First-principles data

We ran DFT (r2SCAN) on lutetium ruthenium boride (LuRu4B4) (space group I41/acd) and found that its volume of the unit cell (72 atoms) is 820.1 Å³.
We ran hybrid DFT (HSE06) on Li3TaO4 (lithium orthotantalate) (space group I-43m) and found that its volume of the unit cell (64 atoms) is 594.6 Å³.
When H2BiSbS4 (space group Cm) is calculated with rVV10, the volume of the unit cell is 375.0 Å³ and the number of formula units Z is 2.
We ran DFT (r2SCAN) on Y6Ir5Au (space group Immm) and found that its volume of the unit cell is 489.6 Å³ and its number of atoms in the cell is 24.
When magnesium cadmium telluride (MgCdTe2) (space group Fdd2) is calculated with DFT (r2SCAN), the volume of the unit cell is 1103 Å³, the number of formula units Z is 8 and the volume per atom is 34.45 Å³.
We ran DFT (r2SCAN) on lithium cobalt germanide (LiCo3Ge2) (space group P6/mmm) and found that its volume of the unit cell is 83.22 Å³ and its number of atoms in the cell is 6.
When Cs2ZrF6 (cesium hexafluorozirconate) (space group P-3m1) is calculated with PBE0, the volume of the unit cell (Z = 1) is 184.8 Å³ and the volume per atom is 20.53 Å³.
We ran DFT (LDA) on W3MoS8 (space group Pmm2) and found that its volume of the unit cell (12 atoms) is 203.5 Å³.
We ran DFT (r2SCAN) on cubic antiperovskite Na3OCl and found that its volume of the unit cell (Z = 1) is 89.10 Å³.
When titanium tungsten carbide (TiWC) (space group P31m) is calculated with PET-OMAD-S (machine-learned potential), the volume of the unit cell is 111.3 Å³ and the number of formula units Z is 3.
When HgMg6S6Se (space group R3m) is calculated with DFT (r2SCAN), the volume of the unit cell (hexagonal axes, 42 atoms) is 992.9 Å³ and the volume per atom is 23.64 Å³.
We ran r²SCAN+rVV10 on alacranite (As8S9) (space group P2/c) and found that its volume of the unit cell (34 atoms) is 855.8 Å³ and its volume per atom is 25.17 Å³.
When PbLi2SSe2 (space group Cmc21) is calculated with PBEsol+D3, the volume of the unit cell is 580.7 Å³ and the number of formula units Z is 4.
When Ni2Be2Cd intermetallic (space group I4/mmm) is calculated with DFT (r2SCAN), the volume of the unit cell is 119.0 Å³, the number of atoms in the cell is 10 and the volume per atom is 11.90 Å³.
When La3Zn3Si2Ge (space group R32) is calculated with hybrid DFT (HSE06), the volume of the unit cell (hexagonal axes, Z = 3) is 618.1 Å³.
We ran r²SCAN+D3(BJ)-ATM on calcite calcium carbonate (space group R-3c) and found that its volume of the unit cell (hexagonal axes, 30 atoms) is 364.7 Å³.